DFT results

formula  symmetry  method  result
MgSn2O3  Pnma  r²SCAN+SOC  thermopower S (undoped, a direction, 600 K) -124 uV/K; thermopower S (undoped, a direction, 900 K) -78 uV/K; thermopower S (undoped, b direction, 600 K) -790 uV/K; thermopower S (undoped, b direction, 900 K) -527 uV/K
LaIn₂  Imma  DFT (r2SCAN)  magnetic moment per atom 0.13 μB/atom